Simulation summary

When Ni2PtSe4 [P-1, triclinic] is calculated with r2SCAN, the avg. Bader vol. (Ni) is 11.8 Å^3, the avg. Bader vol. (Pt) is 18.4 Å^3 and the avg. Bader vol. (Se) is 21.5 Å^3.

We ran HSEsol on SnPtO4 [Cmmm] (+0.75% biaxial strain in the (100) plane) and found that its volume per atom is 11.3 Å^3/atom.

We ran r2SCAN+U on SrV11As8O35 [P4, tetragonal] (remark: the magnetic order is undecided) and found that its maximum local magnetic moment is 0.71 μB, its net magnetization is 0.02 T and its energy of the lowest non-ferromagnetic order relative to the ferromagnetic state is -7 meV per magnetic atom.

When NbV2P [Cmcm] (-2% biaxial strain in the (001) plane) is calculated with r2SCAN, the volume per atom is 13.7 Å^3/atom.

When ScCm7Mo6O30 [R-3, rhombohedral] is calculated with r2SCAN+U (remark: the magnetic order is undecided), the maximum local magnetic moment is 6.61 μB, the net magnetization is 0.15 T and the energy of the lowest non-ferromagnetic order relative to the ferromagnetic state is -1 meV per magnetic atom.

When Zn2FeScO5 [P3m1, trigonal] is calculated with r2SCAN+U, the maximum local magnetic moment is 3.79 μB, the net magnetization is 0.00 T and the energy of the lowest non-ferromagnetic order relative to the ferromagnetic state is -219.3 meV per magnetic atom.

When K2Cr2TiS6 [C2/m] is calculated with r2SCAN shifted to the HSE06 gap, the theoretical absorption onset energy minus bandgap is 0.13 eV, the threshold energy for direct absorption of 10 per micrometer is 2.09 eV and the maximum theoretical PV efficiency for a 0.5-micrometer-thick absorber (direct absorption only) is 21.5 %.

When TaVRh [P4mm, tetragonal] is calculated with r2SCAN, the number of 5d electrons per tantalum atom in filled states is 3.9, the tantalum 5d band centre (filled states only, Fermi level at zero) is -2.58 eV, the number of 3d electrons per vanadium atom in filled states is 3.9, the vanadium 3d band centre (filled states only, Fermi level at zero) is -1.81 eV, the number of 4d electrons per rhodium atom in filled states is 8.2 and the rhodium 4d band centre (filled states only, Fermi level at zero) is -3.40 eV.

We ran r2SCAN on Co2ZrGe [Fm-3m, cubic] and found that its number of 3d electrons per cobalt atom in filled states is 7.9, its cobalt 3d band centre (filled states only, Fermi level at zero) is -2.03 eV, its number of 4d electrons per zirconium atom in filled states is 3.3, its zirconium 4d band centre (filled states only, Fermi level at zero) is -2.94 eV, its number of 4s electrons per germanium atom in filled states is 1.3 and its germanium 4s band centre (filled states only, Fermi level at zero) is -9.83 eV.

We ran r2SCAN on a neutral B vacancy (site 3 of 8) in Co7NiB8 [Pm] (32-atom cell) and found that its mean outward displacement of first-shell atoms from the defect site is -0.007 Å and its max. displacement of host atoms is 0.099 Å.

We ran r2SCAN+SOC on BaLaF5 [C2/c] and found that its VB spin splitting is 0.00 meV, its valence-band spin-splitting strength αv is 0.00 eV Å, its spin-orbit-induced spin splitting in the conduction band is 0.00 meV and its spin-splitting parameter α of the conduction band is 0.00 eV Å.

When F on O's site in Ba3(PO4)2 [R-3m] (site 6c at 0 0 0.33) is calculated with HSE06, the (+/-) level relative to the valence band maximum is 4.76 eV and the (+/-) level's depth below the conduction band minimum is 2.24 eV.

When P63mc ZnO(10-10) on F-43m SiC(111)B is calculated with r2SCAN+rVV10 with HSE06 band edges, the valence band offset Ev(ZnO) − Ev(SiC) is -2.28 eV and the conduction band offset Ec(ZnO) − Ec(SiC) is -1.98 eV. Measurements on the interface of SiC with ZnO find a valence band offset of 1.61 eV (in size, film, on 4H-SiC, type-II) and a conduction band offset of 1.5 eV (in size, film, on 4H-SiC, type-II).

When Kr [P63/mmc] is calculated with HSE06+D3, the volume per atom is 56.6 Å^3/atom.

When C14H18N2O4S [P-1] is calculated with r2SCAN+rVV10, the volume per atom is 8.7 Å^3/atom.

We ran r2SCAN+rVV10 with HSE06 band edges on Sn substituting for In (Sn(In)) in ordered In0.875Ga0.125P [F-43m, cubic] (under growth conditions most conducive to the defect, on the 4a site at (0, 0, 0)) and found that its formation energy at the VBM for charge state +1 is -0.84 eV and its formation energy at the VBM for charge state 0 is 0.56 eV.

We ran r2SCAN+SOC on electron carriers in Sr3WO6 [P21/c, monoclinic] and found that its (PF/τ)_max (300 K, abs(S) ≥ 100 μV/K) is 8.7 ×10¹⁰ W/(m K² s).

We ran r2SCAN on SrAg2O4 [I41/a, tetragonal] and found that its E_above_hull is 0.0 meV/atom, its E_coh is 3.81 eV per atom and its mass per unit volume is 6.34 g/cm3.

When MgAu2Ga2 [P63/mmc] is calculated with r2SCAN, the ρλ product along the least favorable axis is 10.7 ×10⁻¹⁶ Ω m².

We ran PBEsol on Ag6In [C2/m, monoclinic] and found that its volume per atom is 17.3 Å^3/atom.

When Sc2ZnSn2 [P4/mbm] is calculated with r2SCAN, the real part of the dielectric function at 633 nm is 5.6 and the absorptive part ε2 of the complex permittivity for 633 nm light is 26.

We ran r2SCAN on ScAgAl2 [Pnma, orthorhombic] and found that its shear modulus is 59.9 GPa, its E is 148 GPa, its Poisson's coefficient ν is 0.24, its mass per unit volume is 4.79 g/cm3, its modulus of hydrostatic compression is 94.5 GPa and its AU is 0.17.

We ran r2SCAN on the (010) surface of Ag2CdGeS4 [Pmn21] (ending in Ag2S2 over GeS) and found that its perpendicular relaxation of the outermost silver atoms away from the slab's central plane is -0.55 Å and its perpendicular relaxation of the outermost sulfur atoms away from the slab's central plane is 0.13 Å.

When Ge3Sb4 [Fd-3m] is calculated with PET-OMat-S (machine-learned potential), the lowest zone-center optical phonon frequency (negative if imaginary) is -44.67 cm⁻¹.

When Sb substituting for Sn (Sb(Sn)) in Y4CSn2 [I4/mmm, tetragonal] (on 1 of 10 sublattice sites) is calculated with r2SCAN, the substitution energy is -0.60 eV.

We ran r2SCAN on MgPt2 [I41/amd, tetragonal] and found that its 450 nm reflectance is 56 %, its 550 nm reflectance is 61 %, its 633 nm reflectance is 66 % and its 650 nm reflectance is 67 %.

We ran r2SCAN+U on TiTa3O6 [R-3] and found that its upper limit of the phonon spectrum is 753 cm⁻¹, its highest long-wavelength LO phonon frequency ωLO is 752 cm⁻¹, its mean phonon frequency is 355 cm⁻¹, its TD derived from the average phonon frequency is 681 K, its largest frequency gap in the phonon band structure is 54 cm⁻¹ and its ZPE is 66.0 meV/atom.

When FeAl2 [Fddd, orthorhombic] (temperature: 300 K) is calculated with r2SCAN, the frequency below which phonons contribute 50% of κL is 134 cm⁻¹ and the frequency below which phonons contribute 90% of κL is 270 cm⁻¹.

When Mo2PdPt3 [Pmm2, orthorhombic] is calculated with r2SCAN, the free-carrier plasma energy without interband screening is 5.59 eV, the smallest principal Drude plasma energy ħω_p is 3.96 eV, the αs (opaque sample) is 34 %, the T_lum (film thickness 10 nm) is 10 %, the bandwidth of hyperbolic dispersion is 0.00 eV and the mean interband ε″ (800–2500 nm) is 44.

We ran r2SCAN+rVV10 shifted to the HSE06 gap on C16H12F4N2 [P21/c, monoclinic] and found that its long-wavelength limit of the optical refractive index n∞ is 1.79, its ε∞ is 3.20, its index of refraction n for 589 nm light is 1.85, its Δn(λ → ∞) is 0.506, its birefringence Δn at 589 nm is 0.593 and its Abbe number is 17.

When Nb7Se12 [C2/m, monoclinic] is calculated with r2SCAN+rVV10, the Nb–Se nearest-neighbor distance is 2.59 Å.

We ran r2SCAN+SOC on black P [Cmce] (remark: The undoped crystal's own electrons and holes change the coefficient by 10 μV/K or more up to 10¹⁹ per cm³ at 300 K, up to 10¹⁹ at 600 K and up to 10²⁰ at 900 K, and the second set's often at heavier doping and lower temperature too. Those values, of which some even have their sign reversed, hang on the gap, and on giving electrons and holes the same relaxation time. r2SCAN can close a real gap. HSE06 gives these bands a gap of 0.41 eV) and found that its undoped Seebeck coefficient at 300 K is -1 μV/K, its undoped Seebeck coefficient at 600 K is -18 μV/K and its undoped Seebeck coefficient at 900 K is -36 μV/K.